Computed values

Formula, Space group, System, Functional, Remark, Result
tetragonal BaNiIrGe₂, "I-4m2, #119", -, r2SCAN, -, enthalpy of formation -0.57 eV atom⁻¹
trigonal ZrNbCGe, "P-3m1, #164", -, PET-OMat-S (machine-learned potential), without LO-TO splitting, highest Γ-point phonon frequency 579 cm^-1
monoclinic Y₄GaSe₂S, "P2/m, #10", -, r2SCAN, -, shear elastic modulus 45.4 GPa; Young's modulus E 113 GPa; lateral contraction ratio ν 0.25; ρ 5.35 g/cm³; K 74.9 GPa; AU 1.1
non-crystalline ZrO₂, -, "Cd-on-Zr substitution, site-averaged", r2SCAN, the same calculation in HSE06 failed its lab check; a learned potential made the glass, (−/2−) double acceptor level above the valence band 0.55 eV; (0/2−) transition level above the valence band 0.81 eV
rhombohedral Hf₃Zr₃PtPd, "R3, #146", -, r2SCAN, -, bulk modulus B0 136 GPa
tetragonal ordered In₀.₈Al₀.₂P₀.₈Sb₀.₂, "I-4m2, #119", "Ge-on-P substitution (next to 4 In), 1-in-12 replacement", WC, doubtful: it includes the strain energy of another functional's geometry, substitutional energy 0.95 eV
tetragonal Sc₂VAsO₈, "I-4, #82", +2% [001] uniaxial strain, DSH, -, calculated min. direct gap 5.497 eV
monoclinic K₂Sb₄S₇, "C2/c, #15", -, HSE06, -, calculated smallest direct gap 2.31 eV; calculated band-gap energy (incl. SOC) 2.06 eV; calculated minimum vertical band gap in the presence of SOC 2.29 eV